crystal, space group, system, theory, remark, result, lab value
LiPbAuSe₂, No. 13, -, r²SCAN+rVV10 shifted to the HSE06 gap, -, refractive index at 589 nm normal to the ab plane 3.28; index of refraction along a at a wavelength of 589 nm 3.53; nb(589 nm) 3.65, -
Sc3InGaN5, Imm2, -, HSE06, -, theoretical bandgap 2.14 eV, -
Tl₂Cr₂TiSe₆, No. 12, -, r²SCAN+rVV10, -, saturation magnetic polarisation Js 0.26 T, -
NiGa on AlAs(001), -, -, r²SCAN with HSE06 band edges, this method failed a lab check: a barrier's change between two contacts on one III–V crystal; this method failed a lab check: a barrier's change between two nitrides or other such compounds on Si or Ge, barrier height ΦBn 0.94 eV; barrier height ΦBp 1.05 eV, -
Y₃RuIn₃Sn₂, No. 189, -, r²SCAN, -, Vzz(Y) -2.89 ×10²¹ V/m²; quadrupole asymmetry parameter for yttrium 0.91; Vzz(Ru) 4.58 ×10²¹ V/m²; quadrupole asymmetry parameter for ruthenium 0.00; Ru NQCC (absolute value) 51.0 MHz; highest nuclear quadrupole resonance frequency of ruthenium 15.3 MHz, -
Sc5Re2C7, Cmmm, -, r²SCAN, -, formation enthalpy -0.61 eV atom⁻¹, -
RbBeAsO₄, No. 33, -, r²SCAN shifted to the HSE06 gap, -, index of refraction along a at a wavelength of 589 nm 1.64; nb(589 nm) 1.63; c-axis refractive index at 589 nm 1.63, -
KTi3O6, P21/m, -, r²SCAN, -, magnetization M 0.10 μB per atom, -
α-quartz SiO2, P3221, N on O's site next to interstitial Cu, r²SCAN, -, metastable transition level ε(0/-) measured from the VBM 6.43 eV, -
MnTe, P4/nmm, -, r²SCAN+rVV10, -, density 5.27 g/cc; cohesive energy (E_coh) 3.55 eV atom⁻¹, "MnTe (P63/mmc): cohesive energy 585 kJ/mol (heats of formation); MnTe (hexagonal, P63/mmc): density 6 g/cm³ (298 K)"
perovskite calcium hafnium oxide (011), -, -, r²SCAN, -, surface formation energy 1.80 J/m^2, -
Sc3As2Se, P-3m1, -, PBEsol, -, average volume per atom 19.8 Å³/atom, -
LiY₄BiS₈, No. 160, -, r²SCAN+rVV10, -, hole eff. mass (ab plane) 2.9 m_0; mh* along c 0.34 m_0, -
Zr₆Bi₂Sb, No. 189, -, r²SCAN, -, density of states at the Fermi energy including spin-orbit interaction 0.87 per eV per atom, -
ZrTi₃Ru₂, No. 123, -, r²SCAN, -, number of electrons in occupied 4d states per Zr atom 3.4; Zr 4d-band center vs. EF (occupied states) -1.32 eV; number of electrons in occupied 3d states per Ti atom 2.8; Ti 3d-band center vs. EF (occupied states) -2.05 eV; number of electrons in occupied 4d states per Ru atom 7.4; Ru 4d-band center vs. EF (occupied states) -2.90 eV, -
Ti₃TaO₈ (001), No. 3, "terminated by 2 O, with Ti, Ti, 2 O, 2 O and Ti beneath", r²SCAN, -, vacuum work function 4.27 eV, -
Ce₃HfO₇, No. 63, -, r²SCAN+U, -, Ce 5d partial density of states at the Fermi level per eV per Ce atom 0.014; Ce 4f partial density of states at the Fermi level per eV per Ce atom 4.08; Hf 5d partial density of states at the Fermi level per eV per Hf atom 0.022; O 2p partial density of states at the Fermi level per eV per O atom 0.019, -
ZnMo₂O₄, No. 227, -, r²SCAN+U and HSE06, -, band center of the strongest IR absorption 441 1/cm; integrated IR intensity (strongest peak) 3070 km/mol; combined IR intensity of all vibrational modes 4248 km/mol; maximum polar-mode LO frequency ωLO 625 1/cm, -
Y₃MnInS₇, No. 173, -, r²SCAN shifted to the HSE06 gap, -, long-wavelength limit of the optical refractive index n∞ 2.49; electronic contribution to the dielectric constant 6.21; optical constant n at 589 nm 2.63; Δn(λ → ∞) 0.059; birefringence at a wavelength of 589 nm 0.086; Abbe number Vd 13, -
InGa₃Sn₃, No. 176, -, r²SCAN, -, volume-specific absorption cross-section σ_abs/V of a small sphere in H₂O (400–700 nm) 3.0 μm²/μm³; volume-specific absorption cross-section σ_abs/V of a small sphere in H₂O (700–1350 nm) 0.83 μm²/μm³, -
Ca₂PtZn, No. 11, -, r²SCAN, -, average Ca Bader charge 1.35 e; average Pt Bader charge -2.03 e; average Zn Bader charge -0.67 e, -
Ga₂AlSb₃, No. 119, evaluated at temperature T = 600 K, r²SCAN+rVV10, -, "κ_lat (a axis) 16 W m-1 K-1; κL,b 16 W m-1 K-1; κL,c 12 W m-1 K-1", -
HfPdAuZn, No. 216, -, r²SCAN, -, bare plasma frequency ωpl 5.81 eV; rms Fermi velocity ⟨v_F²⟩^(1/2) 6.63 ×10⁵ m/s; ρλ 10.1 ×10⁻¹⁶ Ω m², -
Pd3S2, R32, -, r²SCAN, -, B0 113 GPa, -
CaYIn4O8, R3m, -, r²SCAN, -, average Ca Bader charge 1.59 e; average Y Bader charge 2.23 e; average In Bader charge 1.78 e; average O Bader charge -1.37 e, -
MnAu5, P4/mmm, -, r²SCAN, -, Mn 3d partial density of states at the Fermi level per eV per Mn atom 0.31; Au 5d partial density of states at the Fermi level per eV per Au atom 0.079, -
Ag5Cd8, I-43m, (100) surface, r²SCAN, -, surface formation energy 0.84 J/m^2, -
LiDyO2, P21/c, -, r²SCAN, -, number of electrons in occupied 5d states per Dy atom 1.3; DOS-weighted average of E − E_VBM over occupied Dy 5d states -2.02 eV; number of electrons in occupied 2p states per O atom 5.0; DOS-weighted average of E − E_VBM over occupied O 2p states -1.42 eV, -
Li₄RhH₅, No. 139, -, r²SCAN, -, Vzz(Li) 0.18 ×10²¹ V/m²; quadrupole asymmetry parameter for lithium 0.06; Li NQCC (absolute value) 0.170 MHz; highest nuclear quadrupole resonance frequency of lithium 0.085 MHz; Vzz(Rh) -2.77 ×10²¹ V/m²; quadrupole asymmetry parameter for rhodium 0.00, -
Fe₅Co₃ (211), No. 229, -, r²SCAN, -, surface formation energy 2.91 J/m^2, -
Zr₄BN, No. 74, -, r²SCAN, -, volume-specific absorption cross-section σ_abs/V of a small sphere in H₂O (400–700 nm) 20 μm²/μm³; volume-specific absorption cross-section σ_abs/V of a small sphere in H₂O (700–1350 nm) 5.2 μm²/μm³, -
Pd, Fm-3m, "+1.6% uniaxial strain along [111], other dimensions held", optB88-vdW, -, (ρλ)_ab 4.236 10⁻¹⁶ Ω m²; out-of-plane (c-axis) ρλ product 4.899 10⁻¹⁶ Ω m²; strain energy 2.991 meV per atom; uniaxial stress (tension positive) 3.816 GPa, -